First-principles data

| formula | space group | method | remark | result | expt. |
|---|---|---|---|---|---|
| C5H4Br2CuN | #14 | r²SCAN+rVV10 shifted to the HSE06 gap | - | refractive index n (λ → ∞) 1.91; electronic part of the relative permittivity (εel) 3.66; refractive index at 589 nm 1.98; birefringence in the long-wavelength limit 0.267; optical birefringence at 589 nm 0.311; Abbe value 15 | - |
| magnesium mercury telluride Mg3HgTe4 | #215 | r²SCAN+rVV10 shifted to the HSE06 gap | - | refractive index n (λ → ∞) 2.49; electronic part of the relative permittivity (εel) 6.22; refractive index at 589 nm 2.88; direct optical absorption onset E_onset at 1 μm⁻¹ 2.01 eV; computed blueshift of the absorption onset from the bandgap 0.03 eV; direct optical absorption onset E_onset at 10 μm⁻¹ 2.65 eV | - |
| sodium neptunium oxide Na3Np4O12 | #15 | r²SCAN shifted to the HSE06 gap | - | refractive index n (λ → ∞) 2.07; electronic part of the relative permittivity (εel) 4.28; refractive index at 589 nm 2.15; birefringence in the long-wavelength limit 0.091; optical birefringence at 589 nm 0.104; Abbe value 14 | - |
| SrBi15Ti12O48 | P1 | r²SCAN shifted to the HSE06 gap | - | refractive index n (λ → ∞) 2.53; electronic part of the relative permittivity (εel) 6.38; refractive index at 589 nm 2.54; birefringence in the long-wavelength limit 0.118; optical birefringence at 589 nm 0.136; direct optical absorption onset E_onset at 1 μm⁻¹ 0.89 eV | - |
| C14H11ClN2O4S | #4 | r²SCAN+rVV10 shifted to the HSE06 gap | - | refractive index n (λ → ∞) 1.80; electronic part of the relative permittivity (εel) 3.22; refractive index at 589 nm 1.84; birefringence in the long-wavelength limit 0.209; optical birefringence at 589 nm 0.236; Abbe value 23 | - |
| potassium manganese gold sulfide KMnAuS2 | #67 | r²SCAN+rVV10 shifted to the HSE06 gap | - | refractive index n (λ → ∞) 2.44; electronic part of the relative permittivity (εel) 5.94; refractive index at 589 nm 2.68; birefringence in the long-wavelength limit 0.242; optical birefringence at 589 nm 0.443; direct optical absorption onset E_onset at 1 μm⁻¹ 2.59 eV | - |
| half-Heusler HoAuSn | - | r²SCAN shifted to the HSE06 gap | 4f levels left out | refractive index n (λ → ∞) 4.16; electronic part of the relative permittivity (εel) 17.3; refractive index at 589 nm 5.27; direct optical absorption onset E_onset at 1 μm⁻¹ 1.52 eV; computed blueshift of the absorption onset from the bandgap 1.32 eV; direct optical absorption onset E_onset at 10 μm⁻¹ 1.76 eV | - |
| calcium silver copper fluoride Ca2AgCuF8 | #2 | r²SCAN shifted to the HSE06 gap | - | refractive index n (λ → ∞) 1.57; electronic part of the relative permittivity (εel) 2.46; refractive index at 589 nm 1.59; birefringence in the long-wavelength limit 0.146; optical birefringence at 589 nm 0.168; Abbe value 30 | - |
| K2SiO3 | #64 | r²SCAN shifted to the HSE06 gap | - | refractive index n (λ → ∞) 1.56; electronic part of the relative permittivity (εel) 2.44; refractive index at 589 nm 1.58; birefringence in the long-wavelength limit 0.009; optical birefringence at 589 nm 0.010; Abbe value 68 | K2SiO3 (phase not stated): refractive index 1.52 (at 589 nm, least principal value, 298 K) |
| C12H14N2O2S2 | #2 | r²SCAN+rVV10 shifted to the HSE06 gap | - | refractive index n (λ → ∞) 1.82; electronic part of the relative permittivity (εel) 3.32; refractive index at 589 nm 1.89; birefringence in the long-wavelength limit 0.195; optical birefringence at 589 nm 0.252; Abbe value 16 | - |
| KNaCmNbO5 | #129 | r²SCAN shifted to the HSE06 gap | - | refractive index n (λ → ∞) 1.90; electronic part of the relative permittivity (εel) 3.61; refractive index at 589 nm 1.93; birefringence in the long-wavelength limit 0.016; optical birefringence at 589 nm 0.020; Abbe value 37 | - |
| CaNb2O(P4O13)(P2O7) | #12 | r²SCAN shifted to the HSE06 gap | - | refractive index n (λ → ∞) 1.68; electronic part of the relative permittivity (εel) 2.82; refractive index at 589 nm 1.71; birefringence in the long-wavelength limit 0.063; optical birefringence at 589 nm 0.071; Abbe value 30 | - |
| C24H36N2O6S2 | P-1 | r²SCAN+rVV10 shifted to the HSE06 gap | - | refractive index n (λ → ∞) 1.77; electronic part of the relative permittivity (εel) 3.12; refractive index at 589 nm 1.85; birefringence in the long-wavelength limit 0.392; optical birefringence at 589 nm 0.513; Abbe value 8.8 | - |
| C4H3CuI2N2 | #19 | r²SCAN+rVV10 shifted to the HSE06 gap | - | refractive index n (λ → ∞) 2.03; electronic part of the relative permittivity (εel) 4.13; refractive index at 589 nm 2.16; birefringence in the long-wavelength limit 0.326; optical birefringence at 589 nm 0.424; direct optical absorption onset E_onset at 1 μm⁻¹ 2.42 eV | - |
| C14H20CoSi2 | #4 | r²SCAN+rVV10 shifted to the HSE06 gap | - | refractive index n (λ → ∞) 1.75; electronic part of the relative permittivity (εel) 3.05; refractive index at 589 nm 1.78; birefringence in the long-wavelength limit 0.008; optical birefringence at 589 nm 0.012; direct optical absorption onset E_onset at 1 μm⁻¹ 4.27 eV | - |
| rubidium magnesium manganese fluoride Rb3MgMn2F9 | #164 | r²SCAN+U shifted to the HSE06 gap | - | refractive index n (λ → ∞) 1.49; electronic part of the relative permittivity (εel) 2.22; refractive index at 589 nm 1.50; birefringence in the long-wavelength limit 0.001; optical birefringence at 589 nm 0.001; Abbe value 91 | - |